crystal; symmetry; theory; remark; mixing energy relative to Li₂InCl₃ and Ag₂InCl₃ in the Immm structure [meV atom⁻¹]
In₂AgLi₃Cl₆; C2; r2SCAN; doubtful: the cell and its end members may not have kept one structure; 5.124